Simulation summary

According to PBEsol, 1T-palladium diselenide has a lattice constant a of 3.754 Å, a lattice constant c of 4.714 Å, a density of 7.632 g/cm³ and a mean distance to the nearest neighbour of 2.519 Å. As measured, PdSe2 (distorted pyrite-type orthorhombic, Pbca) has a density of 6.77 g/cm³.
According to r2SCAN, YPdGe3 [No. 65] has a mean interband ε2 from 800 to 2500 nm of 30.
According to HSE06, AgCrTiS4 [I212121] has an electronic permittivity of 10.1, a refractive index of 3.18, a birefringence of 0.168, a reflectance below the gap of 0.272 and an electronic polarisability of 24.2 Å³ per formula unit.
According to r2SCAN, Rb2H7P3O9 [P-1] has an elastic constant (C45) of 1.8 GPa, an elastic constant (C46) of -0.3 GPa and an elastic constant (C56) of 2.2 GPa.
At the BEEF-vdW level, NaLiClBr [No. 25] (remark: doubtful: it includes the strain energy of another functional's geometry) shows an energy of mixing from Li2ClBr and Na2ClBr in the P-4m2 structure of 13.20 meV/atom.
According to r2SCAN, Sr2Zn4SnGe3 [No. 115] has a colour CIELAB (L*) of 76, a colour CIELAB (a*) of -1, a colour CIELAB (b*) of -5 and a colour CIELAB (C*) of 5.
According to HSE06, YMnScAlO6 [No. 157] has a computed least direct gap of 2.73 eV.
According to HISS, a vanadium-for-Co substitution in dicobalt boride [No. 140] (25% V) has a density of states within about 0.4 eV of the Fermi level of 0.271 states/eV per atom, a spin polarisation near the Fermi level of 5.29 %, a net spin moment of the cell of 5.121 μB and a largest spin moment on one atom of 1.794 μB.
According to r2SCAN+rVV10, carbon(0001) (P63/mmc) covered by TiW(111) (Fd-3m) [bcc (111)] has a shortest distance across of 2.19 Å.
According to r2SCAN+SOC, ordered Sn0.5Ge0.25Si0.25 [No. 164] (remark: doubtful: it includes the strain energy of another functional's geometry) has an energy of formation of 0.2 eV per atom.
According to r2SCAN, FePd5Cu6 [Immm] has an electrons per atom (filled shells, Fe 3d) of 6.4, a band centre from the Fermi level (filled shells, Fe 3d) of -3.98 eV, an electrons per atom (filled shells, Pd 4d) of 9.5, a band centre from the Fermi level (filled shells, Pd 4d) of -2.88 eV, an electrons per atom (filled shells, Cu 3d) of 9.8 and a band centre from the Fermi level (filled shells, Cu 3d) of -2.50 eV.
According to MACE-MPA-0+D3(BJ) (machine-learned potential), Sb4Se4TeS [No. 10] (-1.5% biaxial strain in the (001) plane) (remark: without LO-TO splitting) has a top optical phonon of 213 cm⁻¹.
At the r2SCAN+U level, MnSn2TeO8 [No. 65] shows a sizes of spin moments (with spin-orbit coupling, Mn) of 4.08 μB.
According to PBEsol+DMFT, RuNiPd4 [Amm2] has a largest lasting moment of a d shell in the paramagnet of 0.736 μB and a largest instantaneous moment of a d shell of 1.759 μB.
According to r2SCAN, BaSc2Si3O10 [P21/m] has a highest phonon frequency of 1099 cm-1, a highest longitudinal phonon frequency at gamma of 1099 cm-1, a mean phonon frequency of 461 cm-1, a Debye temperature of the mean phonon frequency of 884 K, a widest phonon gap of 106 cm-1 and a zero point energy of 85.7 meV/atom.
According to r2SCAN, Y2Ni3Ge [No. 166] has a plasma frequency of 4.32 eV, a rms Fermi velocity of 4.53 ×10⁵ m/s, a resistivity times mean free path of 12.5 ×10⁻¹⁶ Ω m², a lowest plasma frequency of 3.79 eV, a highest plasma frequency of 5.21 eV and a resistivity times mean free path along best axis of 9.47 ×10⁻¹⁶ Ω m².